Calculated properties

Crystal; Space group; Functional; Bare plasma frequency ω_pl [eV]; RMS Fermi velocity [×10⁵ m/s]; ρ_0 × λ [×10⁻¹⁶ Ω m²]; Minimum plasma frequency [eV]; Maximum Drude plasma frequency [eV]; ρ × λ (best axis) [×10⁻¹⁶ Ω m²]
Sc4NiGa; C2/c; r2SCAN meta-GGA; 1.91; 1.81; 26.5; 1.64; 2.21; 20.0